First-principles data

## rhombohedral Na₂Cd₃Cl₈ (R3̄m)
r²SCAN+rVV10 results
net magnetic moment: 0.00 μB per formula unit

## Nd2MgIrO6 (P21/c)
r²SCAN results
remark: 4f moments left out; the magnetic order is undecided
magnetic moment per formula unit: 0.00 μB

## rhombohedral Gd₃MoO₆ (R3̄)
HSE06 results
remark: doubtful: the run may have ended in a false, metastable or unconverged electronic or spin state
net magnetic moment: 22.0 μB/formula unit

## tetragonal CoIr₅ (P4/mmm)
PBEsol+SOC results
remark: another spin order may be lower
magnetic moment per formula unit: 1.47 μB

## monoclinic chromium dioxide (C2/m)
r²SCAN+U results
magnetic moment per formula unit: 2.00 μB

## hexagonal Ta₃Ti₂N₅ (P6̄m2)
r²SCAN results
remark: another spin order may be lower
net magnetic moment per f.u.: 1.77 μB

## rhombohedral CrMoC₂ (R3̄m)
PBE results
remark: another spin order may be lower
magnetic moment per formula unit: 1.71 μB

## monoclinic Al₃BS₆ (Pc)
r²SCAN results
net magnetic moment: 0.00 μB/formula unit

## NdCrAsO (P4/nmm)
r²SCAN results
remark: 4f moments left out
total magnetic moment per formula unit: 0.00 μB

## orthorhombic YReCo (Imma)
r²SCAN results
magnetic moment per formula unit: 0.00 μB

## orthorhombic Sc₇Co₂Te₂ (Imm2)
r²SCAN results
net magnetic moment per f.u.: 0.00 μB

## tetragonal GdAcV₂O₈ (I4̄m2)
r²SCAN results
total magnetic moment per formula unit: 7.00 μB

## cubic TiCoNiSi (F4̄3m)
r²SCAN results
magnetic moment: 0.00 μB per formula unit

## tetragonal Fe₂NiSi (P4/mmm)
r²SCAN results
net magnetic moment: 5.14 μB per formula unit

## orthorhombic FeCoB (Ima2)
PBEsol results
net moment: 2.94 μB/formula unit

## hexagonal Nb₃Co₂Al₃ (P6̄2m)
r²SCAN results
remark: another spin order may be lower
net moment per formula unit: 2.25 μB

## SrAc2O4 (I-42d)
r²SCAN results
total spin moment: 0.00 μB/formula unit

## hexagonal rubidium hexafluorotitanate (P6₃mc)
r²SCAN results
net magnetic moment per f.u.: 0.00 μB

## K2P3 (Fddd)
r²SCAN results
total magnetic moment per formula unit: 0.00 μB

## monoclinic TlV₂F₆ (C2/m)
r²SCAN+U results
net magnetic moment: 5.00 μB/formula unit

## K3TlNp2S6 (C2/m)
r²SCAN+rVV10 results
net moment per formula unit: 0.00 μB

## LaCo2As2 (Fmmm)
r²SCAN results
remark: another spin order may be lower
total magnetic moment: 1.99 μB per formula unit

## Zr3Al3C (Fd-3m)
r²SCAN results
total magnetic moment per formula unit: 0.00 μB

## tetragonal CoRhIn₂ (P4/mmm)
PBE results
total magnetic moment: 0.00 μB/formula unit

## orthorhombic LiMnN (Pmn2₁)
r²SCAN results
remark: other calculations of this phase find no net moment
net magnetic moment per f.u.: 1.11 μB

## BaNiF4 (Cmc21)
PBE+D3 results
remark: in its own antiferromagnetic order
magnetic moment per formula unit: 0.00 μB

## rhombohedral CoAlO₂ (R3̄m)
r²SCAN results
remark: the magnetic order is undecided
magnetic moment per formula unit: 2.0 μB

## orthorhombic tellurium dioxide (I2₁2₁2₁)
r²SCAN results
net magnetic moment: 0.00 μB per formula unit

## orthorhombic Ag₃ZnAl₂ (Pmmn)
r²SCAN+rVV10 results
net magnetic moment: 0.00 μB per formula unit

## tetragonal Cs₂MgSnO₄ (I4̄)
r²SCAN results
total spin moment: 0.00 μB per formula unit

## trigonal Li₃Mg₂Hg (P3m1)
r²SCAN results
magnetic moment: 0.00 μB/formula unit

## CrBe4Al (P3m1)
PBEsol results
remark: the magnetic order is undecided
magnetic moment: 0.81 μB/formula unit